Formula  Space group  Functional  Remark  Result
MgSb2  Immm  r²SCAN+rVV10  -  unit cell volume (12 atoms) 310.3 Å³
N2H8ReCl6  Fm-3m  r²SCAN+rVV10  -  unit cell volume 933.6 Å³; number of atoms in the cell 68
Cu2Rb2TeS  Immm  DFT (r2SCAN)  -  unit-cell volume 924.0 Å³; number of formula units Z 4
Cs2Ag2HfSe3S  P1  DFT-PBEsol  -  volume of the unit cell 268.1 Å³; number of formula units Z 1
AgGaS2  P3m1  r²SCAN+D3(BJ)  -  volume of the conventional unit cell 179.7 Å³; number of atoms in the cell 8
CdSnS2  P4/mmm  r²SCAN+rVV10  -  cell volume 87.97 Å³; number of formula units Z 1
In2Sb2SeSTe4  P2/m  HSE06+D3(BJ)  -  volume of the conventional unit cell 274.2 Å³; number of formula units Z 1; volume per atom 27.42 Å³
Pb2Cr  I4/mmm  DFT-PBEsol  not the ground state  unit cell volume (Z = 2) 146.7 Å³
NbSe5  Cmcm  rVV10  -  volume of the unit cell 618.0 Å³; number of formula units Z 4
W2PrNaO8  C2/m  DFT (r2SCAN)  -  cell volume V (48 atoms) 654.2 Å³
GaMnNi2  I4/mmm  DFT-PBE  -  cell volume V (Z = 2) 97.36 Å³
zincblende zinc telluride  -  bond-order (force field)  -  unit-cell volume (Z = 4) 219.1 Å³